Simulation summary

Task: estimate the DFT-r2SCAN result for CaNiGeN (space group P4/nmm).
Answer: R(450 nm) 30 %, R(550 nm) 39 %, R(633 nm) 33 % and R(650 nm) 33 %